First-principles data

LaYGa2O6 (space group I-42m)
functional: MACE-MPA-0 (machine-learned potential)
cell volume V: 234.5 Å³
number of atoms in the cell: 20

Al2Mo (space group Fm-3m)
functional: DFT (PBE)
unit-cell volume: 225.5 Å³
number of formula units Z: 4

Lu2Fe3Co4B3 (space group P6/mmm)
functional: DFT (PBE)
volume of the conventional unit cell: 277.2 Å³
number of atoms in the cell: 24
volume per atom: 11.55 Å³

BaTaO2N (barium tantalum oxynitride) (space group Cmcm)
functional: r²SCAN+rVV10
cell volume: 295.2 Å³
number of formula units Z: 4
volume per atom: 14.76 Å³

Cs3Ag(SeO4)2 (space group P-3m1)
functional: r2SCAN meta-GGA
conventional cell volume (14 atoms): 275.1 Å³
volume per atom: 19.65 Å³

GaSeCl (space group P21/m)
functional: PET-OMat-S+D3(BJ) (machine-learned potential)
volume of the unit cell: 155.8 Å³
number of atoms in the cell: 6

Zr2FeIr2CoAl2 (space group P-4m2)
functional: DFT (PBEsol)
unit-cell volume: 117.0 Å³
number of atoms in the cell: 8
volume per atom: 14.63 Å³

CsRbClBr (space group P4mm)
functional: PET-OMAD-S (machine-learned potential)
unit cell volume: 134.7 Å³
number of formula units Z: 1

Y3Co2Ga (space group P4/mmm)
functional: SevenNet-l3i5 (machine-learned potential)
unit cell volume: 121.2 Å³
number of atoms in the cell: 6
volume per atom: 20.20 Å³

ZrSi2 (zirconium disilicide) (space group Cmcm)
functional: r²SCAN+D4
cell volume V: 199.2 Å³
number of atoms in the cell: 12

ScBC (space group P63/mmc)
functional: r2SCAN meta-GGA
cell volume: 53.82 Å³
number of atoms in the cell: 6

Cs6TlGaSb4 (space group I222)
functional: r2SCAN meta-GGA
conventional cell volume (24 atoms): 1140 Å³

Hf3TaC4 (space group Pm-3m)
functional: r2SCAN meta-GGA
conventional cell volume (8 atoms): 96.64 Å³

O (oxygen) (space group Cmme)
functional: DFT-LDA
conventional cell volume: 87.13 Å³
number of atoms in the cell: 8

Fe3SSe2 (space group P-6m2)
functional: DFT (PBE)
unit cell volume: 182.6 Å³
number of atoms in the cell: 12

Sc2Ag2Ga3 (space group Cmcm)
functional: r2SCAN meta-GGA
cell volume V (28 atoms): 521.9 Å³
volume per atom: 18.64 Å³

CsAgSn3 (space group I4mm)
functional: r²SCAN+rVV10
unit-cell volume: 300.4 Å³
number of atoms in the cell: 10
volume per atom: 30.04 Å³

In2SnSe (space group R3m)
functional: r²SCAN+rVV10
volume of the unit cell (hexagonal axes, Z = 3): 398.2 Å³
volume per atom: 33.18 Å³

NiCdBi (space group F-43m)
functional: r2SCAN meta-GGA
unit cell volume: 250.9 Å³
number of formula units Z: 4
volume per atom: 20.91 Å³

Heusler LiPd2Ge
functional: r²SCAN+rVV10
volume of the conventional unit cell (Z = 4): 216.2 Å³

ZnO (zinc oxide)
functional: PBE+SOC
unit-cell volume (Z = 2): 49.18 Å³

KLi2Mn6O12 (space group P-3)
functional: PBE+U
unit cell volume (Z = 1): 220.1 Å³

NaBi2 (space group Fd-3m)
functional: r2SCAN meta-GGA
cell volume (24 atoms): 824.2 Å³
volume per atom: 34.34 Å³

SbTeI (space group C2/m)
functional: revPBE
remark: it relaxed far from the starting structure
cell volume V (Z = 4): 644.4 Å³

Ru2WO7 (space group P-1)
functional: r²SCAN+rVV10
cell volume (Z = 2): 217.2 Å³

Cd4Te3Se (space group Cm)
functional: bond-order (force field)
cell volume V: 517.1 Å³
number of formula units Z: 2
volume per atom: 32.32 Å³

ThSbTe (space group Immm)
functional: DFT (PBE)
conventional cell volume (12 atoms): 388.8 Å³

Ca2In2O5 (space group Cmcm)
functional: HSE06 hybrid DFT
cell volume: 469.1 Å³
number of formula units Z: 4

spinel magnesium orthogermanate
functional: PET-OMat-S (machine-learned potential)
cell volume V (Z = 8): 581.5 Å³

RbFeTlF6 (space group Imma)
functional: PBE+U
unit cell volume: 644.4 Å³
number of atoms in the cell: 36

Au2Ge2BiSb (space group Pm)
functional: DFT (PBEsol)
volume of the unit cell (6 atoms): 133.7 Å³

VW4Ge3 (space group I4/mcm)
functional: DFT (PBEsol)
unit-cell volume: 467.0 Å³
number of atoms in the cell: 32
volume per atom: 14.59 Å³